At the DFT (r2SCAN) level, the (10-17) surface of ilmenite-type MgGeO3 in R-3 shows a surface energy γ of 1.3 J/m^2.

According to DFT (r2SCAN), the (001) surface plane of monoclinic Na<sub>5</sub>Ta<sub>12</sub>N<sub>20</sub> in C2/m has a surface energy γ of 0.8 J/m^2.

At the r²SCAN+rVV10 level, the (001) surface plane of monoclinic Ge(TeO<sub>3</sub>)<sub>2</sub> in P2<sub>1</sub>/c shows a surface energy γ of 1.0 J/m^2.

According to DFT (r2SCAN), the (100) surface plane of orthorhombic Zr<sub>2</sub>Se in Pnnm has a surface energy γ of 1.2 J/m^2.

At the DFT (r2SCAN) level, the (010) surface plane of orthorhombic YNiGa<sub>4</sub> in Cmcm (no spin) shows a surface energy γ of 1.1 J/m^2.

According to DFT (r2SCAN), the (11-22) surface of SrAgGa in P-6m2 (ending in SrAgGa over SrAgGa) has a surface energy γ of 0.7 J/m^2.

At the r²SCAN+U level, the (210) surface plane of cubic TiV<sub>2</sub>O<sub>4</sub> in Fd-3m shows a surface energy γ of 1.7 J/m^2.

According to vdW-DF3-opt2, the (100) surface of In2PSb in C2 (17.5 Å film) (remark: doubtful: it includes the strain energy of another functional's geometry) has a surface energy γ of 0.6 J/m^2.

At the r²SCAN+rVV10 level, the (110) surface plane of tetragonal Ca<sub>3</sub>Sn<sub>2</sub>Se<sub>2</sub>S<sub>3</sub> in I4/mmm shows a surface energy γ of 0.5 J/m^2.

According to DFT (r2SCAN), the (100) surface of NaPTeO5 in P-1 (ending in TeO2 over O) has a surface energy γ of 0.4 J/m^2.

At the hybrid DFT (HSE06) level, the (010) surface of Cu2HgSiS3Se in Cm (7.8 Å film) shows a surface energy γ of 0.4 J/m^2.

According to DFT (r2SCAN), the (10-10) surface plane of NiAs-type PdTe has a surface energy γ of 0.5 J/m^2.

At the r²SCAN+rVV10 level, the (22-1) surface of Hg2InBi5 in Cm (remark: perhaps lowered by a distortion) shows a surface energy γ of 0.4 J/m^2.

At the DFT (r2SCAN) level, the (010) surface plane of triclinic MnFe<sub>4</sub>Ga in P-1 shows a surface energy γ of 2.0 J/m^2.

At the DFT (r2SCAN) level, the (010) surface plane of orthorhombic Na<sub>2</sub>BeF<sub>4</sub> in Ama2 (another cut) shows a surface energy γ of 0.7 J/m^2.

At the DFT (r2SCAN) level, the (021) surface plane of orthorhombic Cr<sub>6</sub>PdGa<sub>4</sub> in Cmc2<sub>1</sub> shows a surface energy γ of 1.6 J/m^2.

According to DFT (r2SCAN), the (010) surface of SrCoRuO5 in P21/c has a surface energy γ of 0.6 J/m^2.

According to DFT (LDA), the (110) surface plane of orthorhombic Ba<sub>4</sub>GaO in Pmn2<sub>1</sub> (12.4 Å film) (remark: doubtful: it includes the strain energy of another functional's geometry) has a surface energy γ of 0.4 J/m^2.

At the DFT (r2SCAN) level, the (011) surface of Ni3Ru2Al6 in Immm (no spin) shows a surface energy γ of 2.0 J/m^2.

According to DFT (r2SCAN), the (11-23) surface plane of rhombohedral ZrNb<sub>2</sub>MnFe<sub>4</sub> in R3m has a surface energy γ of 2.5 J/m^2.

According to DFT (r2SCAN), the (10-10) surface plane of hexagonal MnAs in P6<sub>3</sub>/mmc has a surface energy γ of 0.8 J/m^2.

According to r²SCAN+rVV10, the (010) surface plane of cobaltite (CoAsS) (no spin) has a surface energy γ of 1.2 J/m^2.

At the r²SCAN+rVV10 level, the (011) surface plane of triclinic C<sub>9</sub>H<sub>9</sub>ClCuN<sub>5</sub> in P-1 (terminated by H over a half-occupied layer of H and C) shows a surface energy γ of 0.1 J/m^2.

At the r²SCAN+rVV10 level, the (301) surface plane of cubic Rb<sub>2</sub>Pb<sub>2</sub>O<sub>3</sub> in I2<sub>1</sub>3 (remark: may be polar) shows a surface energy γ of 0.6 J/m^2.

At the DFT (r2SCAN) level, the (0001) surface plane of rhombohedral MgIn<sub>2</sub>GeO<sub>6</sub> in R3 shows a surface energy γ of 1.3 J/m^2.

At the DFT (r2SCAN) level, the (100) surface plane of orthorhombic K<sub>2</sub>Sn<sub>3</sub>O<sub>7</sub> in Pnma shows a surface energy γ of 0.8 J/m^2.

According to r²SCAN+U, the (311) surface of MnAl2O4 spinel in Fd-3m (remark: may be polar) has a surface energy γ of 1.8 J/m^2.

According to DFT (r2SCAN), the (10-17) surface of Li5BrCl4 in R-3m has a surface energy γ of 0.2 J/m^2.

According to DFT (r2SCAN), the (01-15) surface plane of rhombohedral Al<sub>2</sub>O<sub>3</sub> in R3m has a surface energy γ of 1.5 J/m^2. When Al2O3 (phase not stated) is measured, the mean surface energy is 0.905 J/m² (polycrystal).

According to DFT (r2SCAN), the (10-11) surface of Sn3Ta4O13 in R3m has a surface energy γ of 0.9 J/m^2.

According to DFT (r2SCAN), the (100) surface of Hg2P3Cl in C2/c (ending in Hg over P) has a surface energy γ of 0.5 J/m^2.

According to DFT (r2SCAN), the (101) surface of Zr10NiSnSb4 in I422 (no spin) has a surface energy γ of 1.5 J/m^2.